Crystal & Space group & Functional & Result \\
\hline
C10H8ClN3O2Zn & P-1 & r2SCAN+rVV10 shifted to the HSE06 gap & onset of direct absorption at 1 per μm 3.84 eV; theoretical onset above band gap 0.01 eV; onset of direct absorption at 10 per μm 3.85 eV; direct absorption at 589 nm 0.00 per μm; efficiency of an ideal solar cell 0.5 μm thick by direct absorption 0.2 % \\
C$_{8}$H$_{7}$N$_{3}$OS & P2$_{1}$/c & r2SCAN+rVV10 & electron density of states mass 2.1 m_e; effective density of conduction states at 300 K 7.6e+19 per cm³; distance to the next conduction band 0.00 eV; hole mass 4.6 m_e; hole density of states mass 5.9 m_e; effective density of valence states at 300 K 3.6e+20 per cm³ \\